Crystal	Symmetry	Method	Result
CeLiNaS3	P21/m	r2SCAN meta-GGA	absolute value of the nuclear quadrupole coupling constant of lithium 0.060 MHz; highest-frequency Li NQR line 0.030 MHz; EFG tensor eigenvalue V_zz for Ce 6.91 ×10²¹ V/m²; cerium electric field gradient (EFG) asymmetry parameter 0.26
GaSrLi	I4/mmm	r2SCAN meta-GGA	absolute value of the nuclear quadrupole coupling constant of strontium 12.9 MHz; highest-frequency Sr NQR line 2.15 MHz; EFG tensor eigenvalue V_zz for Ga -3.29 ×10²¹ V/m²; gallium electric field gradient (EFG) asymmetry parameter 0.00; absolute value of the nuclear quadrupole coupling constant of gallium 13.6 MHz; highest-frequency Ga NQR line 6.81 MHz
CaCs4F5	I4/m	r2SCAN meta-GGA	absolute value of the nuclear quadrupole coupling constant of calcium 0.375 MHz; highest-frequency Ca NQR line 0.080 MHz
VAgLi2S4	P-42m	r2SCAN+rVV10	absolute value of the nuclear quadrupole coupling constant of sulfur 6.57 MHz; highest-frequency S NQR line 3.64 MHz
LiScBr4	P2/m	r2SCAN+rVV10	absolute value of the nuclear quadrupole coupling constant of scandium 15.3 MHz; highest-frequency Sc NQR line 3.28 MHz
Ga2RuMg8	C2/m	r2SCAN meta-GGA	absolute value of the nuclear quadrupole coupling constant of gallium 21.2 MHz; highest-frequency Ga NQR line 11.2 MHz
AlBaF5	C2/c	r2SCAN meta-GGA	absolute value of the nuclear quadrupole coupling constant of aluminum 9.47 MHz; highest-frequency Al NQR line 2.84 MHz
KCu2VCl8	P-1	r2SCAN+rVV10	absolute value of the nuclear quadrupole coupling constant of copper 40.5 MHz; highest-frequency Cu NQR line 20.5 MHz; EFG tensor eigenvalue V_zz for V 5.53 ×10²¹ V/m²; vanadium electric field gradient (EFG) asymmetry parameter 0.05; absolute value of the nuclear quadrupole coupling constant of vanadium 6.95 MHz; highest-frequency V NQR line 1.49 MHz
RuGdO4	C2/c	r2SCAN meta-GGA	absolute value of the nuclear quadrupole coupling constant of ruthenium 42.7 MHz; highest-frequency Ru NQR line 11.8 MHz
BaCs2I2Cl2	I4/mmm	r2SCAN+rVV10	absolute value of the nuclear quadrupole coupling constant of barium 31.1 MHz; highest-frequency Ba NQR line 15.5 MHz; EFG tensor eigenvalue V_zz for I 0.42 ×10²¹ V/m²; iodine electric field gradient (EFG) asymmetry parameter 0.00; absolute value of the nuclear quadrupole coupling constant of iodine 6.97 MHz; highest-frequency I NQR line 2.09 MHz
PdSbAs	P213	r2SCAN meta-GGA	absolute value of the nuclear quadrupole coupling constant of arsenic 24.6 MHz; highest-frequency As NQR line 12.3 MHz
KMgP	P4/nmm	r2SCAN meta-GGA	absolute value of the nuclear quadrupole coupling constant of magnesium 3.46 MHz; highest-frequency Mg NQR line 1.04 MHz; EFG tensor eigenvalue V_zz for P 0.33 ×10²¹ V/m²; phosphorus electric field gradient (EFG) asymmetry parameter 0.00
VZrCrO6	P42nm	r2SCAN+U	absolute value of the nuclear quadrupole coupling constant of zirconium 24.9 MHz; highest-frequency Zr NQR line 7.40 MHz; EFG tensor eigenvalue V_zz for V 1.38 ×10²¹ V/m²; vanadium electric field gradient (EFG) asymmetry parameter 0.79; absolute value of the nuclear quadrupole coupling constant of vanadium 1.73 MHz; highest-frequency V NQR line 0.347 MHz
Ga2BaB2O7	Cmcm	r2SCAN meta-GGA	absolute value of the nuclear quadrupole coupling constant of gallium 9.48 MHz; highest-frequency Ga NQR line 4.86 MHz; EFG tensor eigenvalue V_zz for B 2.50 ×10²¹ V/m²; boron electric field gradient (EFG) asymmetry parameter 0.37; absolute value of the nuclear quadrupole coupling constant of boron 2.46 MHz; highest-frequency B NQR line 1.26 MHz
Ir2Sr2Ge	C2/c	r2SCAN meta-GGA	absolute value of the nuclear quadrupole coupling constant of germanium 48.7 MHz; highest-frequency Ge NQR line 8.01 MHz
PaNiBaSe4	P21/m	r2SCAN+rVV10	absolute value of the nuclear quadrupole coupling constant of nickel 25.3 MHz; highest-frequency Ni NQR line 12.8 MHz